compound, space group, theory, remark, result
Hf3NiC, Cmcm, r2SCAN, -, L* (CIELAB colour) 78; a* value -2; b* coordinate in CIELAB colour space 11; C* value in CIELAB color space 11
double perovskite Nd2MgIrO6, -, r2SCAN, -, Nd 5d PDOS per atom integrated over occupied states 1.2; normalized first moment of the occupied Nd 5d projected density of states about the VBM -4.26 eV; Ir 5d PDOS per atom integrated over occupied states 6.7; normalized first moment of the occupied Ir 5d projected density of states about the VBM -3.49 eV; O 2p PDOS per atom integrated over occupied states 5.0; normalized first moment of the occupied O 2p projected density of states about the VBM -3.82 eV
monoclinic InZr2S4, P2/m, r2SCAN+rVV10, -, Fermi-level DOS projected onto In 5s orbitals (per eV per In atom) 0.034; Fermi-level DOS projected onto In 5p orbitals (per eV per In atom) 0.24; Fermi-level DOS projected onto Zr 4d orbitals (per eV per Zr atom) 0.83; Fermi-level DOS projected onto S 3p orbitals (per eV per S atom) 0.095
tetragonal MoAg7, I4/mmm, PBEsol, not the ground state; doubtful, mean density of states in a window of roughly ±0.4 eV centred on EF 0.588 states/eV per atom; largest on-site spin moment 2.523 μ_B